Formula; Symmetry; Case; Functional; Remark; Result
Ir(111) on Cu6Sn5(100); -; -; r2SCAN+rVV10; -; "W_sep 3.31 J/m^2; shortest interatomic distance across the interface 2.49 angstrom; contact potential difference 1.04 eV"
KGaPH; P3m1; absolute temperature 300 K; r²SCAN; -; "phonon thermal conductivity 4.7 W m-1 K-1; phonon thermal conductivity of the isotopically pure crystal 4.8 W m-1 K-1; lattice thermal conductivity at a grain size of 100 nm 3.7 W m-1 K-1; lattice thermal diffusivity α_L 3.0 mm²/s; C_V 1.57 MJ/(m³ K); anharmonic linewidth/frequency (heat-capacity-weighted, %) 2.0"
CeCrN2H; P4/mmm; -; r²SCAN; -; magnetic moment per atom 0.0 μ_B/atom
La4N2Se2S; C2/m; -; HSE; -; "computed min. direct gap 1.64 eV; computed band-gap energy (incl. SOC) 1.62 eV"
Y3NCl6; P-1; -; r2SCAN with spin–orbit coupling; -; r2SCAN E_g w/ SOC 4.15 eV
Tl2Ga2Se3Te; R3m; -; r2SCAN+D3(BJ); -; cell volume per atom 29 A^3/atom
PtSi3P2; P1; -; an optimally tuned hybrid (PBE-based); -; "optimally tuned α_SR 17.1 %; ⟨r²⟩ − ⟨r⟩² of the Wannier function used for tuning 1.34 Å²"
Sc8Fe2Ag; Imm2; -; r²SCAN; -; "ħω_p 1.44 eV; √⟨v_F²⟩ 1.47 ×10⁵ m/s; ρ_0λ product 37.3 ×10⁻¹⁶ Ω m²; smallest principal plasma frequency 0.89 eV; Drude plasma energy (maximum over directions) 2.02 eV; ρλ along the most favorable axis 19.3 ×10⁻¹⁶ Ω m²"
LaCu3S3; P-31m; -; HSE; -; computed E_g 2.0 eV
CuZn3Se4; P-43m; -; r²SCAN; metallic, and in good metals electrons carry most of the heat; "bulk-to-shear modulus ratio 3.07; speed of longitudinal sound waves 4.18 km s⁻¹; speed of sound (transverse waves) 1.99 km s⁻¹; average sound speed v_avg 2.24 km s⁻¹; θ_Debye 238 K; minimum lattice contribution to the thermal conductivity 0.58 W m-1 K-1"
PbAl2Si2O8; P-3; -; LDA; -; cell volume per atom 13 A^3/atom
LaZr; Pbcm; -; r²SCAN; -; "volume-normalized absorption cross section of a small nanosphere in water (400–700 nm) 13 μm²/μm³; volume-normalized absorption cross section of a small nanosphere in water (700–1350 nm) 3.6 μm²/μm³"